Calculated properties

Ba2Ti6O13 in C2/m, #12; r2SCAN+U; mean on site force constant (Ba): 87 N/m; mean on site force constant (Ti): 333 N/m; mean on site force constant (O): 190 N/m
Na2PbSnCl6 in R3, #146, -2% uniaxial strain along [0001]; GGA-PBEsol; energy relative to the unstrained cell: 0.448 meV/atom; uniaxial stress, positive in tension: -0.254 GPa
NaTlNiF6 in P-31c, #163; r2SCAN+U; isochoric specific heat at 298 K: 0.489 J/(g K)
TiNiSi4 in R-3m, #166; PET-OMat-S (machine-learned potential); shear modulus (Hill average): 63.91 GPa; Young's modulus (Hill average): 163.1 GPa; elastic constant C11: 188.5 GPa; elastic constant C12: 94.86 GPa; elastic constant C13: 72.72 GPa; elastic constant C33: 235.9 GPa